Computed values

We ran DFT-LDA on CdHg₄Se₂Te₃ (space group C2/m) (at 1.5 GPa) and found that its calculated band gap is 0.00 eV.
When Br₂CsLi (space group P4/nmm) is calculated with HSE, the calculated band gap is 5.53 eV.
When BiMg2VO6 (space group Cmcm) is calculated with HSE, the calculated band gap is 4.69 eV.
When WMoPt2 (space group P4/mmm) (on the lattice of WMoRh2) is calculated with HSE, the calculated band gap is 0.00 eV.